Simulation summary

compound, space group, functional, "cell volume (hexagonal axes, Z = 3) [Å³]"
rhombohedral TaV2WC4, "R3m, No. 160", DFT (r2SCAN), 237.3